BaPtSe$_6$ (P-1) by PBEsol (remark: without LO-TO splitting) -> highest-frequency Γ mode without LO–TO splitting 238 1/cm